First-principles data

NiCuZnGa (F-43m); r2SCAN meta-GGA; nearest neighbours (Cu–Zn): 2.51 Å; nearest neighbours (Ni–Ga): 2.51 Å; nearest neighbours (Ni–Zn): 2.51 Å
trigonal TiCoNi (P-3m1, no. 164); r2SCAN meta-GGA; mean spins with what they induce (Co): 1.16 μB
orthorhombic YGaAl2N4 (Pmm2, no. 25), at the lattice parameters of ScGaAl2N4; DFT (PBEsol); lowest optical phonon at the zone centre (negative if imaginary): 117.7 cm⁻¹; mean electronic relative permittivity: 5.890; long-wavelength refractive index (mean over directions): 2.427
Mg3TiO2(BO3)2 (Pmc21), electrons; HSE06+SOC; Seebeck coefficient at 900 K (doping 1e+18 per cm³): -774 μV/K; Seebeck coefficient at 900 K (doping 1e+19 per cm³): -576 μV/K; Seebeck coefficient at 900 K (doping 1e+20 per cm³): -378 μV/K; Seebeck coefficient at 900 K (doping 1e+21 per cm³): -177 μV/K
monoclinic XeF3(10-1)/rhombohedral Sb2TeSe2(0001) heterostructure; r²SCAN+rVV10 with HSE06 band edges; valence offset (film less substrate): -3.45 eV
orthorhombic LaBO3(101)/cubic CaTe(100) heterostructure; r²SCAN+rVV10 with HSE06 band edges; valence offset (film less substrate): -3.14 eV; conduction offset (film less substrate): 1.57 eV
trigonal CsCdCrCl6 (P312, no. 149); r²SCAN+U+rVV10; energy above hull: 47 meV/atom; density: 3.03 g/cm³
triclinic GeSbF5 (P1, no. 1); r²SCAN+rVV10; bulk over shear modulus: 1.87; longitudinal sound speed: 2.57 km/s; transverse sound speed: 1.44 km/s; mean sound speed: 1.60 km/s; Debye temperature: 190 K; minimum lattice thermal conductivity: 0.48 W/(m K)
tetragonal Sr2GdRuO6 (I4/m, no. 87), Mössbauer hyperfine parameters of 99Ru; r2SCAN meta-GGA; isomer shift against Ru metal (Ru): 0.09 mm/s; quadrupole coupling (Ru): 0.12 mm/s; field gradient Vzz (Ru): 1.51 ×10²¹ V/m²; field gradient's asymmetry (Ru): 0.00
triclinic KAsO3 (P-1, no. 2); HSE06 hybrid DFT; calculated least direct gap: 5.37 eV; calculated band gap with spin-orbit coupling: 5.37 eV
trigonal KGeIO6 (P312, no. 149); r2SCAN meta-GGA; bulk modulus: 64 GPa
C32H28Cu2N4O12 (P-1); r²SCAN+rVV10; electron mass within layers: 50 m_e; electron density of states mass: 10 m_e; effective density of conduction states at 300 K: 8.5e+20 per cm³; distance to the next conduction band of its spin: 0.00 eV; distance to the conduction bottom of the other spin: 1.14 eV; hole mass: 22 m_e
orthorhombic AuSbS2 (Pnma, no. 62); TASK; calculated band gap: 1.43 eV
Y6SiS4 (Cmcm); r2SCAN meta-GGA; states at the Fermi level per eV per atom of its element (Y 4d): 0.85; states at the Fermi level per eV per atom of its element (Si 3p): 0.12; states at the Fermi level per eV per atom of its element (S 3p): 0.076
tetragonal CaSc3Se4 (P4/mmm, no. 123); r2SCAN meta-GGA; wavelength (dip in reflectance): 520 nm; reflectance (dip in reflectance): 4 %
tetragonal LiSi2B (P42/nmc, no. 137); r2SCAN meta-GGA; strongest infrared line: 618 cm-1; strongest infrared line's intensity: 494 km/mol; total infrared intensity: 2180 km/mol; highest polar longitudinal frequency: 692 cm-1